First-principles data

r2SCAN+D3(BJ)-ATM run on Ba2O9Sn2SrTi in P-3m1, #164 finished: volume of the conventional unit cell = 199.5 Å³, number of atoms in the cell = 15
CHGNet 0.3.0 (machine-learned potential) run on β-Sn in I41/amd finished: volume of the conventional unit cell = 120.5 Å³, number of atoms in the cell = 4
LDA run on SSeW in R3m, #160 finished: volume of the conventional unit cell (hexagonal axes, 9 atoms) = 166.0 Å³, volume per atom = 18.45 Å³
PET-OMat-S (machine-learned potential) run on Al4AsP2Sb in P3m1, #156 finished: volume of the conventional unit cell = 189.1 Å³, number of formula units Z = 1
PBEsol run on Au2InPdSb in P3m1, #156 finished: volume of the conventional unit cell = 102.6 Å³, number of atoms in the cell = 5
r2SCAN+D3(BJ) run on AlIn3Sb4 in Pm, #6 finished: volume of the conventional unit cell = 264.9 Å³, number of formula units Z = 1
HSE06 run on AuKO2 in Pmmm, #47 finished: volume of the conventional unit cell (4 atoms) = 65.20 Å³
HSE06 run on Sr4HfTi3O12 in Cmmm finished: volume of the conventional unit cell = 495.2 Å³, number of formula units Z = 2, volume per atom = 12.38 Å³
r2SCAN-L run on Rh2CuAl in Fm-3m finished: volume of the conventional unit cell = 211.1 Å³, number of formula units Z = 4
PBE+D3(BJ) run on S3Sb2 in R-3m, #166 finished: volume of the conventional unit cell (hexagonal axes) = 354.1 Å³, number of formula units Z = 3
r2SCAN run on Na3Mn2Sn2 in P6/mmm finished: volume of the conventional unit cell = 557.8 Å³, number of formula units Z = 2, volume per atom = 39.84 Å³
PBEsol run on C2HfTi in R-3m, #166 finished: volume of the conventional unit cell (hexagonal axes, 12 atoms) = 133.0 Å³
PET-OMat-S (machine-learned potential) run on Co3Cu5Ru2 in P-6m2, #187 finished: volume of the conventional unit cell = 120.2 Å³, number of formula units Z = 1
PBEsol run on Be2CoNi in Fm-3m, #225 finished: volume of the conventional unit cell (Z = 4) = 135.7 Å³
r2SCAN run on Ni25Si9 in P-3 finished: volume of the conventional unit cell = 361.8 Å³, number of formula units Z = 1
PET-OMat-S (machine-learned potential) run on cubic MnZrF6 in Fm-3m finished: volume of the conventional unit cell = 576.6 Å³, number of atoms in the cell = 32, volume per atom = 18.02 Å³
r2SCAN run on BeCs2F4 in Pnma, #62 finished: volume of the conventional unit cell (Z = 4) = 534.8 Å³
r2SCAN run on Mo2RhV3 in P4/mmm, #123 finished: volume of the conventional unit cell (6 atoms) = 84.51 Å³
r2SCAN run on Li4MnPd5 in P4/mmm, #123 (remark: not the ground state) finished: volume of the conventional unit cell (Z = 1) = 134.1 Å³, volume per atom = 13.41 Å³
r2SCAN+rVV10 run on F6HgMg2 in P42/mnm, #136 finished: volume of the conventional unit cell = 224.1 Å³, number of atoms in the cell = 18
r2SCAN+rVV10 run on RhTe2 in C2/m, #12 finished: volume of the conventional unit cell (Z = 6) = 427.0 Å³
PET-OMat-S+D3(BJ) (machine-learned potential) run on As2Au3H3La3P in R3, #146 finished: volume of the conventional unit cell (hexagonal axes, 36 atoms) = 641.8 Å³
r2SCAN+U run on BaSr7Cu8F32 in I422 finished: volume of the conventional unit cell = 1380 Å³, number of atoms in the cell = 96
r2SCANh run on HgMg2N2 in C2/m, #12 finished: volume of the conventional unit cell (Z = 4) = 295.4 Å³
PBE run on Al2CNZr4 in P-3m1, #164 finished: volume of the conventional unit cell = 135.6 Å³, number of formula units Z = 1
r2SCAN run on Nb6PbTaZr2 in P4/mmm, #123 finished: volume of the conventional unit cell (Z = 2) = 389.2 Å³, volume per atom = 19.46 Å³
r2SCAN+SOC run on BaPd2SrZn2 in P-3m1, #164 finished: volume of the conventional unit cell (6 atoms) = 151.1 Å³
r2SCAN+rVV10 run on RbIn2AcI6 in R3 finished: volume of the conventional unit cell (hexagonal axes) = 1469 Å³, number of atoms in the cell = 30
r2SCAN run on Cd2Hg5Te7 in R3m, #160 finished: volume of the conventional unit cell (hexagonal axes, Z = 3) = 1489 Å³
r2SCAN run on LaScCu4 in P6/mmm finished: volume of the conventional unit cell = 107.9 Å³, number of formula units Z = 1
PBEsol run on AgSbS2 in Pnma finished: volume of the conventional unit cell (Z = 4) = 362.6 Å³
r2SCAN run on α-LiO8PrW2 finished: volume of the conventional unit cell = 316.1 Å³, number of formula units Z = 2